r2SCAN+rVV10 with HSE06 band edges predicts that a Te dopant on a Sb site in strontium magnesium antimonide (Sr₂MgSb₂) (Cmc2₁, orthorhombic) (4a site (0, 0.44, 0.79), most favorable growth conditions for the defect) has a formation energy with Fermi level in mid gap of 0.37 eV.

r2SCAN with HSE06 band edges predicts that Si on B's site in NdB3O6 (C2/c) (site 8f at 0.23 0.43 0.08, in the growth that favours it most) has a formation energy with Fermi level in mid gap of 0.72 eV.

r2SCAN+rVV10 with HSE06 band edges gives a vacant S site in Rb₂GeS₃ (C2/m, monoclinic) (most favourable growth environment for this defect, position 4i, (x, y, z) = (0.39, 0, 0.59)) (remark: further charges may be stable) a formation energy with Fermi level in mid gap of 0.72 eV.

r2SCAN with HSE06 band edges gives a Ba dopant on a K site in K₃VO₃S (P2₁/m, monoclinic) (2e site at (0.26, 0.25, 0.5), most favorable growth conditions for the defect) (remark: further charges may be stable) a formation energy with Fermi level in mid gap of -0.27 eV.

r2SCAN with HSE06 band edges gives the O self-interstitial in Al₂Si₂O₇ (C2/c, monoclinic) (optimal growth conditions for forming the defect) a formation energy with Fermi level in mid gap of 2.72 eV.

r2SCAN with HSE06 band edges predicts that a vacant Sb site in AgNiSbS₃ (P2₁2₁2₁, orthorhombic) (optimal growth conditions for forming the defect) has a formation energy with Fermi level in mid gap of 1.66 eV.

r2SCAN with HSE06 band edges predicts that a Li dopant on a Zn site in Zn₂MoO₄(TeO₃) (P2₁, monoclinic) (2a site (0.02, 0, 0.26), most favorable growth conditions for the defect) has a formation energy with Fermi level in mid gap of 0.49 eV.

r2SCAN with HSE06 band edges predicts that a Mg dopant on an Y site in orthorhombic YF₃ (Pnma, orthorhombic) (optimal growth conditions for forming the defect) (remark: further charges may be stable) has a formation energy with Fermi level in mid gap of -0.79 eV.